Computed values

In2Al2NSb3 (P3m1) by TASK → density of states within about 0.2 eV of the Fermi level 0.112 states/eV per atom